LaV(PO4)2 (C2/m) was studied in r²SCAN+U, where its electric field gradient Vzz at La equals -20.2 ×10²¹ V/m², its asymmetry parameter of the electric field gradient at La equals 0.03, its unsigned quadrupole coupling constant (QCC) of La equals 100 MHz, its position of the highest-frequency peak in the lanthanum NQR spectrum equals 21.5 MHz, its electric field gradient Vzz at V equals -8.46 ×10²¹ V/m² and its asymmetry parameter of the electric field gradient at V equals 0.49.